PtPdAg4 (Pmmm, No. 47); LDA; unit cell volume (Z = 1): 92.84 Å³; volume per atom: 15.47 Å³
Mn3Ru3Ge2 (Amm2, No. 38); PET-OMat-S (machine-learned potential); unit cell volume (Z = 2): 216.9 Å³
fluorite-type PtSn2 (Fm-3m); TM; volume of the unit cell (Z = 4): 266.6 Å³
chalcopyrite CuInSe2 (I-42d, No. 122); r²SCAN+rVV10; unit-cell volume (Z = 4): 387.4 Å³; volume per atom: 24.21 Å³
NbN (Fm-3m, No. 225); SevenNet-0 (machine-learned potential); unit-cell volume (Z = 4): 88.27 Å³
Ti5O8 (Cm); r²SCAN; unit cell volume (26 atoms): 274.3 Å³
RbNaPdH2 (P4/nmm, No. 129); HSE; volume of the unit cell: 196.2 Å³; number of formula units Z: 2
Ni3CuAl4 (Cmmm, No. 65); MACE-MPA-0 (machine-learned potential); unit-cell volume: 195.6 Å³; number of formula units Z: 2